First-principles data

r2SCAN predicts that Cu3BiS4 (Pmn21) (at 300 K) (remark: metallic, and in good metals electrons carry most of the heat; the lattice part leaves out scattering by electrons, so may be too high) has a lattice thermal conductivity along the a axis within a single 100 nm grain of 1.1 W/(m·K), an intragrain lattice thermal conductivity along b for a grain size of 100 nm of 0.74 W/(m·K) and a phonon thermal conductivity in the c direction inside one 100 nm grain of 1.1 W/(m·K). r2SCAN gives NbBaSbO6 (P-31c) (at 300 K) a lattice thermal conductivity along the a axis within a single 100 nm grain of 3.7 W/(m·K), an intragrain lattice thermal conductivity along b for a grain size of 100 nm of 3.7 W/(m·K) and a phonon thermal conductivity in the c direction inside one 100 nm grain of 1.8 W/(m·K). r2SCAN gives AlInMnS4 (I-4) (at 300 K) a lattice thermal conductivity along the a axis within a single 100 nm grain of 3.4 W/(m·K), an intragrain lattice thermal conductivity along b for a grain size of 100 nm of 3.4 W/(m·K) and a phonon thermal conductivity in the c direction inside one 100 nm grain of 3.8 W/(m·K). r2SCAN predicts that CdMg5O6 (C2/m) (at 600 K) has a lattice thermal conductivity along the a axis within a single 100 nm grain of 3.7 W/(m·K), an intragrain lattice thermal conductivity along b for a grain size of 100 nm of 3.1 W/(m·K) and a phonon thermal conductivity in the c direction inside one 100 nm grain of 3.9 W/(m·K). r²SCAN+rVV10 gives BiAs2S4 (P1) (at 300 K) a lattice thermal conductivity along the a axis within a single 100 nm grain of 0.51 W/(m·K), an intragrain lattice thermal conductivity along b for a grain size of 100 nm of 0.54 W/(m·K) and a phonon thermal conductivity in the c direction inside one 100 nm grain of 0.48 W/(m·K). r2SCAN gives BaSb2B4O12 (C2/c) (at 600 K) a lattice thermal conductivity along the a axis within a single 100 nm grain of 1.8 W/(m·K), an intragrain lattice thermal conductivity along b for a grain size of 100 nm of 1.2 W/(m·K) and a phonon thermal conductivity in the c direction inside one 100 nm grain of 1.2 W/(m·K). r2SCAN predicts that Zr3Rb2OF12 (R-3m) (at 600 K) has a lattice thermal conductivity along the a axis within a single 100 nm grain of 1.1 W/(m·K), an intragrain lattice thermal conductivity along b for a grain size of 100 nm of 1.1 W/(m·K) and a phonon thermal conductivity in the c direction inside one 100 nm grain of 0.60 W/(m·K). r2SCAN predicts that titanite-type CaSi2O5 (C2/c) (at 600 K) has a lattice thermal conductivity along the a axis within a single 100 nm grain of 4.3 W/(m·K), an intragrain lattice thermal conductivity along b for a grain size of 100 nm of 4.7 W/(m·K) and a phonon thermal conductivity in the c direction inside one 100 nm grain of 5.0 W/(m·K). r2SCAN gives Sc4Ba3O9 (R-3) (at 300 K) a lattice thermal conductivity along the a axis within a single 100 nm grain of 2.4 W/(m·K), an intragrain lattice thermal conductivity along b for a grain size of 100 nm of 2.4 W/(m·K) and a phonon thermal conductivity in the c direction inside one 100 nm grain of 2.1 W/(m·K). r2SCAN gives aluminum arsenate (AlAsO4) (Cmmm) (at 300 K) a lattice thermal conductivity along the a axis within a single 100 nm grain of 24 W/(m·K), an intragrain lattice thermal conductivity along b for a grain size of 100 nm of 13 W/(m·K) and a phonon thermal conductivity in the c direction inside one 100 nm grain of 40 W/(m·K). r2SCAN gives Pt2TlSe3 (P-3m1) (at 600 K) a lattice thermal conductivity along the a axis within a single 100 nm grain of 1.4 W/(m·K), an intragrain lattice thermal conductivity along b for a grain size of 100 nm of 1.4 W/(m·K) and a phonon thermal conductivity in the c direction inside one 100 nm grain of 0.16 W/(m·K). r²SCAN+U predicts that Sr2CoTeO6 (P21/c) (at 600 K) has a lattice thermal conductivity along the a axis within a single 100 nm grain of 1.5 W/(m·K), an intragrain lattice thermal conductivity along b for a grain size of 100 nm of 1.5 W/(m·K) and a phonon thermal conductivity in the c direction inside one 100 nm grain of 1.4 W/(m·K).